First-principles data

YMnIrGe₂ (No. 119) was studied in r²SCAN, where its EFG V_zz (Ge) equals 5.39 ×10²¹ V/m², its asymmetry parameter of the electric field gradient at Ge equals 0.87, its absolute value of the nuclear quadrupole coupling constant of germanium equals 25.5 MHz and its highest-frequency Ge NQR line equals 3.98 MHz. Na₂Co(H₂P₂O₇)₂·4H₂O (No. 11) was studied in r2SCAN+U+rVV10, where its EFG V_zz (Co) equals -9.54 ×10²¹ V/m², its asymmetry parameter of the electric field gradient at Co equals 0.79, its absolute value of the nuclear quadrupole coupling constant of cobalt equals 96.9 MHz and its highest-frequency Co NQR line equals 19.4 MHz. Mg₂SiO₄ (dimagnesium silicate) (No. 70) was studied in r²SCAN, where its EFG V_zz (O) equals 3.77 ×10²¹ V/m², its asymmetry parameter of the electric field gradient at O equals 0.96, its absolute value of the nuclear quadrupole coupling constant of oxygen equals 2.33 MHz and its highest-frequency O NQR line equals 0.621 MHz. Within r²SCAN, Fe₂CuGa (No. 123) is found to have an EFG V_zz (Fe) of 4.05 ×10²¹ V/m², an asymmetry parameter of the electric field gradient at Fe of 0.92, an EFG V_zz (Cu) of -4.88 ×10²¹ V/m², an asymmetry parameter of the electric field gradient at Cu of 0.00, an absolute value of the nuclear quadrupole coupling constant of copper of 26.0 MHz and a highest-frequency Cu NQR line of 13.0 MHz. Within r²SCAN, NiCu₃ (No. 123) is found to have an EFG V_zz (Ni) of -1.36 ×10²¹ V/m², an asymmetry parameter of the electric field gradient at Ni of 0.00, an absolute value of the nuclear quadrupole coupling constant of nickel of 5.32 MHz and a highest-frequency Ni NQR line of 2.66 MHz. Y₅ScRh₆ (No. 65) was studied in r²SCAN, where its EFG V_zz (Sc) equals 0.15 ×10²¹ V/m², its asymmetry parameter of the electric field gradient at Sc equals 0.47, its absolute value of the nuclear quadrupole coupling constant of scandium equals 0.797 MHz and its highest-frequency Sc NQR line equals 0.167 MHz. MgPd₄Pt₂ (No. 12) was studied in r²SCAN, where its EFG V_zz (Mg) equals -0.25 ×10²¹ V/m², its asymmetry parameter of the electric field gradient at Mg equals 0.42, its absolute value of the nuclear quadrupole coupling constant of magnesium equals 1.20 MHz and its highest-frequency Mg NQR line equals 0.349 MHz. Within r2SCAN+rVV10, C8H12BrN3O3S (P21) is found to have an EFG V_zz (S) of -26.1 ×10²¹ V/m², an asymmetry parameter of the electric field gradient at S of 0.54, an absolute value of the nuclear quadrupole coupling constant of sulfur of 43.9 MHz, a highest-frequency S NQR line of 23.0 MHz, an EFG V_zz (Br) of 3.88 ×10²¹ V/m² and an asymmetry parameter of the electric field gradient at Br of 0.65.